DFT results

1. Tl2Ga2AlAs5 [No. 119]: r2SCAN meta-GGA lowest optical phonon at the zone centre (negative if imaginary) 32.50 cm⁻¹